Calculated properties

DFT (PBEsol) predicts that Cs2KCu3AsP [R3m] has a unit cell volume (hexagonal axes) of 660.5 Å³, a number of atoms in the cell of 24 and a volume per atom of 27.52 Å³. DFT (r2SCAN) gives Ac3Os2O10 [C2/m] a unit cell volume of 421.5 Å³, a number of atoms in the cell of 30 and a volume per atom of 14.05 Å³. r2SCAN+D4 predicts that P2NH3I4 [P1] has a unit cell volume (20 atoms) of 546.8 Å³. DFT (PBEsol) gives Nb2WCo9 [R3m] a unit cell volume (hexagonal axes, Z = 3) of 409.1 Å³. SevenNet-l3i5 (machine-learned potential) predicts that In2Al2N3As [Pmm2] (remark: doubtful: it relaxed to a cell whose proportions differ from the given one's by over 8%) has a unit cell volume of 124.3 Å³ and a number of atoms in the cell of 8. rigid-ion Morse (force field) gives Ca2ZnO3 [Immm] a unit cell volume of 146.2 Å³ and a number of atoms in the cell of 12. MACE-MPA-0 (machine-learned potential) gives HfTiO4 [C2/m] a unit cell volume of 312.0 Å³ and a number of atoms in the cell of 24. DFT (r2SCAN) gives MgCd3TeS3 [Cm] a unit cell volume of 430.7 Å³ and a number of formula units Z of 2. DFT (PBEsol) predicts that Pd [Fm-3m] has a unit cell volume of 58.37 Å³ and a number of atoms in the cell of 4. r2SCAN+rVV10 predicts that Ca2NiAu3Ga4 [P-4m2] has a unit cell volume (Z = 1) of 189.8 Å³. r2SCAN+rVV10 gives Ge3As2Te3 [Cm] a unit cell volume of 409.4 Å³ and a number of atoms in the cell of 16. DFT (PBEsol) predicts that Sc2MgAu [Fm-3m] has a unit cell volume (Z = 4) of 319.5 Å³. DFT (LDA) predicts that AlAs [P42/mnm] has a unit cell volume (8 atoms) of 188.6 Å³. r2SCAN+SOC predicts that Cs2NaGaI4 [P2/m] has a unit cell volume (Z = 1) of 366.0 Å³. r2SCAN+D3 gives Mn2SiO4 [Pnma] (remark: D3 may have made this false) a unit cell volume (Z = 4) of 318.9 Å³. DFT (r2SCAN) gives InAlPSb [Cm] a unit cell volume (16 atoms) of 436.5 Å³. DFT (PBEsol) predicts that Ir2Sn [Pnma] has a unit cell volume of 190.3 Å³ and a number of formula units Z of 4. r2SCAN+rVV10 gives C4H14Br2N2O [C2/c] a unit cell volume of 854.7 Å³, a number of formula units Z of 4 and a volume per atom of 9.290 Å³. DFT (r2SCAN) predicts that Ta3Co3GaSiAs [P212121] has a unit cell volume (Z = 4) of 486.7 Å³. r2SCANh gives Ba24Ge7ReO40 [I-4m2] a unit cell volume (Z = 2) of 2500 Å³. rVV10 gives ZrTaSTe3 [P3m1] a unit cell volume of 164.3 Å³, a number of formula units Z of 1 and a volume per atom of 27.38 Å³. DFT (r2SCAN) gives Ca2BN2Cl [R-3m] a unit cell volume (hexagonal axes, Z = 3) of 315.5 Å³. r2SCAN+U predicts that Sr2Ti6O13 [C2/m] has a unit cell volume (42 atoms) of 520.4 Å³. DFT (r2SCAN) predicts that Fe2Pd [I4/mmm] has a unit cell volume of 79.26 Å³ and a number of atoms in the cell of 6.